Computed values

We ran HISS+SOC on Ir2ZnAl [P4/mmm, no. 123] and found that its unit cell volume (Z = 1) is 53.01 Å³ and its volume per atom is 13.25 Å³.

We ran r2SCAN meta-GGA on PdNb31N32 [Pm-3m, no. 221] and found that its unit cell volume is 688.6 Å³ and its number of atoms in the cell is 64.

When HfZr6In [Amm2] is calculated with HSE06 hybrid DFT, the unit cell volume (Z = 6) is 1100 Å³ and the volume per atom is 22.92 Å³.

We ran DFT (PBE) on GdPdHg [P-62m, no. 189] and found that its unit cell volume is 201.9 Å³ and its number of atoms in the cell is 9.

When Tl2CdBrCl3 [Ama2, no. 40] is calculated with DFT (PBE), the unit cell volume is 998.8 Å³ and the number of formula units Z is 4.

We ran DFT (PBE) on WVO4 [Cmmm, no. 65] and found that its unit cell volume (Z = 2) is 130.3 Å³.

We ran TM on KYSeS [C2/m, no. 12] and found that its unit cell volume (16 atoms) is 435.3 Å³.

When LaScRh [P4/nmm] is calculated with DFT (PBEsol), the unit cell volume (Z = 2) is 138.2 Å³.

We ran r²SCAN+rVV10 on Hf20TlC16Sb8 [P-3m1, no. 164] and found that its unit cell volume (Z = 1) is 785.2 Å³.

We ran r²SCAN-L on K2TiWN4 [I-4, no. 82] and found that its unit cell volume is 278.0 Å³ and its number of atoms in the cell is 16.

We ran r2SCAN meta-GGA on Al8Ta6O27F [P1] and found that its unit cell volume is 427.1 Å³ and its number of atoms in the cell is 42.

We ran r²SCAN+U on bismuth iron chromium oxide (Bi2FeCrO6) [Pc, no. 7] and found that its unit cell volume (20 atoms) is 244.8 Å³.

When LuOF [F-43m] is calculated with r2SCAN meta-GGA, the unit cell volume (Z = 4) is 147.5 Å³.

When lanthanum yttriate (LaYO3) [P3m1, no. 156] is calculated with DFT-LDA, the unit cell volume is 71.34 Å³ and the number of formula units Z is 1.

When ZrSi2CGe2 [Imm2] is calculated with r2SCAN meta-GGA, the unit cell volume is 225.0 Å³, the number of atoms in the cell is 12 and the volume per atom is 18.75 Å³.

We ran r2SCAN meta-GGA on FrHS2O6F2 [C2/c, no. 15] and found that its unit cell volume (48 atoms) is 801.1 Å³ and its volume per atom is 16.69 Å³.

We ran DFT (PBEsol) on Mg2Y3In [P-3m1, no. 164] and found that its unit cell volume (6 atoms) is 156.0 Å³.

When Ga6PSb5 [Cm, no. 8] is calculated with DFT (PBEsol), the unit cell volume is 647.2 Å³ and the number of atoms in the cell is 24.

We ran MACE-MPA-0 (machine-learned potential) on ScHf2NiCu2Al3 [Amm2, no. 38] and found that its unit cell volume is 292.7 Å³ and its number of formula units Z is 2.

We ran SevenNet-0 (machine-learned potential) on LuZrSbO6 [P312, no. 149] and found that its unit cell volume (Z = 1) is 119.1 Å³.

When Sr2Pt6Sn [Fm-3m, no. 225] is calculated with DFT (PBEsol), the unit cell volume (36 atoms) is 729.0 Å³.

When Be2SiC2 [P42/nmc, no. 137] is calculated with DFT (PBE), the unit cell volume is 82.80 Å³ and the number of formula units Z is 2.

When HfSn3O8 [P2, no. 3] is calculated with r2SCAN meta-GGA, the unit cell volume is 143.8 Å³ and the number of atoms in the cell is 12.

When Pd3PtGe2Si2 [Pm, no. 6] is calculated with MACE-MPA-0 (machine-learned potential), the unit cell volume is 125.3 Å³, the number of atoms in the cell is 8 and the volume per atom is 15.66 Å³.